compound; symmetry; theory; largest sphere-integrated spin magnetic moment [μ_B]
YSc3Mg2; P4/mmm; r²SCAN; 0.27